Calculated properties

Within PET-OMat-S (machine-learned potential), Ti6Fe3CoZn2 in #107 (remark: doubtful: the cell and its end members may not have kept one structure) is found to have an energy of mixing from Ti3Fe2Zn and Ti3Co2Zn in the P4/mmm structure of 0.659 meV/atom.